First-principles data

At the DFT (PBEsol) level, NbPtNi2Al4 (R3m) shows a cell volume V (hexagonal axes) of 328.8 Å³, a number of formula units Z of 3 and a volume per atom of 13.70 Å³. According to DFT (PBEsol), Cd5Hg2Se7 (R3m) has a cell volume V (hexagonal axes, Z = 3) of 1196 Å³. According to DFT (PBEsol), Ag2Ga2STe3 (C2) has a cell volume V of 437.2 Å³, a number of formula units Z of 2 and a volume per atom of 27.33 Å³. According to r²SCAN+U, Rb2MnF5 (Cmc21) has a cell volume V of 611.2 Å³, a number of formula units Z of 4 and a volume per atom of 19.10 Å³. According to r2SCAN meta-GGA, BeCd3Te4 (P3m1) has a cell volume V of 256.6 Å³ and a number of formula units Z of 1. According to r2SCAN meta-GGA, Y4NiGa12 (Im-3m) has a cell volume V (Z = 2) of 620.2 Å³ and a volume per atom of 18.24 Å³. According to r2SCAN meta-GGA, Ag4In3 (I4/mmm) has a cell volume V of 280.6 Å³, a number of formula units Z of 2 and a volume per atom of 20.04 Å³. At the WC level, LiK2BiF6 (R-3) shows a cell volume V (hexagonal axes, 30 atoms) of 470.7 Å³. At the PET-MAD-S 1.6 (machine-learned potential) level, CsCl-type MgY shows a cell volume V (2 atoms) of 55.52 Å³. At the r2SCAN meta-GGA level, Ca2PN3 (Cmc21) shows a cell volume V of 330.0 Å³ and a number of formula units Z of 4. According to PET-MAD-S 1.6+D3(BJ) (machine-learned potential), C6H6O7 (P212121) has a cell volume V of 702.5 Å³ and a number of atoms in the cell of 76. At the r2SCAN meta-GGA level, SrFeRhAs2 (I-4m2) shows a cell volume V of 198.6 Å³ and a number of formula units Z of 2.